{"compound": "MoSTe", "space_group": "P6_3mc, No. 186", "system": "2D sheet, 1-layer-thick film", "method": "SevenNet-l3i5+D3(BJ) (machine-learned potential)", "cleavage energy E_cl [J/m²]": 0.57}
{"compound": "hexagonal diamond elemental silicon", "method": "DFT-PBEsol", "lowest optical-branch frequency at the BZ center (negative for an imaginary mode) [1/cm]": 94.28, "average κ_L at 300 K [W/(m·K)]": 100.2, "phonon thermal conductivity κ_ph in the plane normal to c at 300 K [W/(m·K)]": 106.4, "κ_L along the c axis at 300 K [W/(m·K)]": 87.80, "average lattice thermal conductivity of the isotopically pure crystal at 300 K [W/(m·K)]": 105.1, "expt.": "Si (diamond, Fd-3m): thermal conductivity 150 W/(m K), thermal conductivity 1.57 W/(cm K)"}
{"compound": "Cs2BeCl4", "space_group": "P2_1/m, No. 11", "method": "DFT-r2SCAN", "theoretical density [g cm⁻³]": 3.03, "signed distance to the hull of all other phases (positive above) [meV per atom]": 18, "cohesive energy of the solid [eV per atom]": 3.58}
{"compound": "HfV2NbN4", "space_group": "P-6m2, No. 187", "method": "vdW-DF-cx", "V/N [A^3/atom]": 9.7}
{"compound": "Zn2SeIBr", "space_group": "C222", "method": "HSE06+D3", "E_form [eV per atom]": -0.83}
{"compound": "CaLuPd2", "space_group": "Fm-3m, No. 225", "method": "DFT-PBEsol", "V/N [A^3/atom]": 19.9}
{"compound": "spinel magnesium orthogermanate", "method": "DFT-PBEsol", "static k value": 8.4}
{"compound": "SnO", "system": "sheet, +1.2% biaxial strain in its plane", "method": "DFT-PBEsol", "theoretical band gap [eV]": 2.95}
{"compound": "RbLiZn2Te3", "space_group": "Ama2", "method": "DFT-r2SCAN", "theoretical band gap [eV]": 1.19}
{"compound": "Rh4P5Te3", "space_group": "R3, No. 146", "method": "DFT-r2SCAN", "theoretical density [g cm⁻³]": 7.39, "cohesive energy of the solid [eV per atom]": 4.34, "electronic density of states at the Fermi level N(E_F) [per eV per atom]": 0.394}
{"compound": "B2AsN", "space_group": "P-4m2", "method": "GFN1-xTB (tight binding)", "V/N [A^3/atom]": 9.6}
{"compound": "ScAuGe", "space_group": "P6_3mc, No. 186", "system": "under biaxial strain of -0.5% in the (0001) plane", "method": "DFT-PBEsol", "lattice strain Δd/d_0 of the (0001) planes [%]": 0.392}
{"compound": "Ag2FeIO6", "space_group": "P2_1/c, No. 14", "method": "DFT-r2SCAN", "theoretical density [g cm⁻³]": 7.14, "cohesive energy of the solid [eV per atom]": 3.40}
{"compound": "Ba3In2Ge2", "space_group": "Immm, No. 71", "method": "DFT-r2SCAN", "E_form [eV per atom]": -0.66}
{"compound": "ThRe2Si2", "space_group": "I4/mmm, No. 139", "method": "DFT-r2SCAN", "V/N [A^3/atom]": 17.8}
{"compound": "6H-carborundum", "method": "DFT-PBEsol", "lowest optical-branch frequency at the BZ center (negative for an imaginary mode) [1/cm]": 139.6, "average κ_L at 300 K [W/(m·K)]": 364.4, "phonon thermal conductivity κ_ph in the plane normal to c at 300 K [W/(m·K)]": 413.5, "κ_L along the c axis at 300 K [W/(m·K)]": 266.3, "average lattice thermal conductivity of the isotopically pure crystal at 300 K [W/(m·K)]": 411.6, "expt.": "thermal conductivity 5 W/(cm K) (6H, 300 K), thermal conductivity 490 W/(m K) (6H, single crystal, in the basal plane, 300 K, high purity), thermal conductivity 273 W/(m K) (6H, single crystal, along c, 300 K, semi-insulating)"}
{"compound": "KLi4Bi2I", "space_group": "P4/mmm, No. 123", "method": "r2SCAN+rVV10", "theoretical density [g cm⁻³]": 4.47, "signed distance to the hull of all other phases (positive above) [meV per atom]": 169, "cohesive energy of the solid [eV per atom]": 2.42}
{"compound": "Y3Hg2", "space_group": "P4/mbm, No. 127", "method": "DFT-r2SCAN", "theoretical density [g cm⁻³]": 8.12, "signed distance to the hull of all other phases (positive above) [meV per atom]": 19, "cohesive energy of the solid [eV per atom]": 3.16, "electronic density of states at the Fermi level N(E_F) [per eV per atom]": 0.48}
{"compound": "lithium iron orthosilicate", "space_group": "I2_12_12_1, No. 24", "method": "r2SCAN+U", "largest local moment [μ_B]": 3.34, "magnetisation μ_0M [T]": 0.00, "energy of the lowest non-ferromagnetic order relative to the ferromagnetic state [meV per magnetic atom]": -3}
{"compound": "LiBe3AlO5", "space_group": "P3m1, No. 156", "method": "DFT-HSE06", "theoretical band gap [eV]": 9.13}
{"compound": "cotunnite hafnium(IV) oxide", "space_group": "Pnma, No. 62", "method": "DFT-PBE", "cell length a [Å]": 5.553, "b-axis length [Å]": 3.331, "c [Å]": 6.504, "theoretical density [g cm⁻³]": 11.62, "mean NN distance [Å]": 2.145, "d_min(Hf–first shell) [Å]": 2.141, "expt.": "HfO2 (tetragonal, P42/nmc): density 10 g/cm³"}
{"compound": "LiCuSe", "space_group": "P4/nmm", "method": "DFT-r2SCAN", "theoretical direct band gap [eV]": 1.23}
{"compound": "SmTh2SnC", "space_group": "P4/mmm, No. 123", "method": "DFT-r2SCAN", "remark": "4f levels left out", "theoretical band gap [eV]": 0.00}
{"compound": "LiAuTe", "space_group": "F-43m, No. 216", "method": "a learned potential, quasi-harmonic to first order, on a structure that the potential relaxed and DFT didn't", "mean linear thermal expansivity at 300 K calculated with a machine-learned force field (MLFF) [10⁻⁶/K]": 21.0, "average Grüneisen parameter at 300 K from a machine-learning potential": 2.25, "thermal pressure coefficient at 300 K from a machine-learning potential [MPa/K]": 4.09, "linear thermal expansion coefficient along the a axis at 300 K from a machine-learning potential [10⁻⁶/K]": 21.0, "linear thermal expansivity parallel to b at T = 300 K (machine-learned force field) [10⁻⁶/K]": 21.0, "linear thermal expansion coefficient α_c at 300 K calculated with a machine learning interatomic potential [10⁻⁶/K]": 21.0}